DFT results

| Compound | Space group | Theory | Result |
|---|---|---|---|
| CoMn<sub>2</sub>Zn | P4mm, no. 99 | HSE06 | unit cell volume 61.81 Å³; number of formula units Z 1; volume per atom 15.45 Å³ |
| W2Mo | P-3m1 | PBEsol | unit cell volume 46.73 Å³; number of atoms in the cell 3; volume per atom 15.58 Å³ |
| Ti<sub>2</sub>C (dititanium carbide) | I4<sub>1</sub>/amd, no. 141 | MACE-MPA-0 (machine-learned potential) | unit cell volume (Z = 4) 159.9 Å³ |
| L11 PtAg | R-3m | SevenNet-0 (machine-learned potential) | unit cell volume (hexagonal axes) 99.22 Å³; number of atoms in the cell 6 |
| GeSiN2O | P21 | r²SCAN+D3(BJ)-ATM | volume of the conventional unit cell (10 atoms) 126.9 Å³; volume per atom 12.69 Å³ |
| BiInSb<sub>2</sub>Te<sub>6</sub> | Cm, no. 8 | PBE+D3(BJ) | unit-cell volume (20 atoms) 633.8 Å³ |
| Se<sub>3</sub>Ta<sub>2</sub> | P2<sub>1</sub>/m, no. 11 | PBEsol | cell volume (10 atoms) 193.6 Å³ |
| GaInP<sub>2</sub> | Cmmm, no. 65 | PBEsol | unit cell volume 382.8 Å³; number of formula units Z 4 |
| Au<sub>2</sub>CdS<sub>4</sub>Sn | I-42m, no. 121 | LDA | cell volume 367.4 Å³; number of atoms in the cell 16; volume per atom 22.97 Å³ |
| monazite-type strontium chromate | - | r²SCAN0 | unit cell volume (24 atoms) 338.6 Å³; volume per atom 14.11 Å³ |
| NiSb | F-43m | PBEsol | unit-cell volume (8 atoms) 177.4 Å³ |
| Ge<sub>4</sub>SSe<sub>4</sub>Sn | R3m, no. 160 | r2SCAN | cell volume V (hexagonal axes) 725.6 Å³; number of formula units Z 3 |
| InScTe<sub>3</sub> | Cmc2<sub>1</sub>, no. 36 | HSE06+D3 | unit cell volume 617.4 Å³; number of atoms in the cell 20 |
| FeIr | Pm-3m, no. 221 | r2SCAN | unit cell volume 26.74 Å³; number of atoms in the cell 2 |
| CaGaLiMg | F-43m, no. 216 | r2SCAN | unit cell volume 342.7 Å³; number of formula units Z 4 |
| Heusler Cu<sub>2</sub>InLu | Fm-3m, no. 225 | r2SCAN | volume of the conventional unit cell (16 atoms) 274.8 Å³; volume per atom 17.18 Å³ |